First-principles data

Ru3Ir [Pm-3m] by DFT (r2SCAN) -> atomic volume 13.7 A^3/atom
AlHfPt2 [P6_3/mmc, No. 194] by DFT (r2SCAN) -> n(Hf 5d) per atom summed over filled states 2.8, hafnium 5d band centre (filled states only, Fermi level at zero) -3.00 eV, n(Pt 5d) per atom summed over filled states 8.9, platinum 5d band centre (filled states only, Fermi level at zero) -4.02 eV, n(Al 3p) per atom summed over filled states 2.4, aluminum 3p band centre (filled states only, Fermi level at zero) -3.63 eV